At the B3PW91 level, MgO8P2Sn in #12 (biaxial ε∥ = -1%, (010) plane) shows a calculated smallest valence-to-conduction band gap at the same k-point of 5.256 eV. At the r2SCAN+rVV10 level, AcOTl2 in #129 shows a PDOS(EF) of actinium 6d orbitals per eV per atom of Ac of 0.17, a PDOS(EF) of actinium 5f orbitals per eV per atom of Ac of 0.044, a PDOS(EF) of thallium 6s orbitals per eV per atom of Tl of 0.049, a PDOS(EF) of thallium 6p orbitals per eV per atom of Tl of 0.39 and a PDOS(EF) of oxygen 2p orbitals per eV per atom of O of 0.027. At the r2SCAN level, AlAs5Ga3In in #160 shows a calculated smallest valence-to-conduction band gap at the same k-point of 0.527 eV. According to r2SCAN, GaO9V3 in #15 has a calculated Eg (direct) of 2.86 eV. At the r2SCAN level, AuPdTa in #44 shows a zz component of the Ta electric-field-gradient tensor in its principal axis system of -6.03 ×10²¹ V/m², an absolute value of the nuclear quadrupole coupling constant of tantalum of 462 MHz, a maximum tantalum nuclear quadrupole resonance (NQR) frequency of 98.3 MHz and a zz component of the Pd electric-field-gradient tensor in its principal axis system of -2.84 ×10²¹ V/m². According to r2SCAN, CoGeMn(0001) surface in #156 (Ge termination above Co, Mn and Ge) has a work function of 4.64 eV. At the r2SCAN and r2SCAN+rVV10 level, C6H6AgClO4 in #63 shows a highest longitudinal-optic (LO) polar mode frequency of 3198 cm^-1. At the r2SCAN level, AgAlPdTi in #216 shows a wavelength at the reflectance minimum of 540 nm and a dip reflectivity R_dip of 40 %.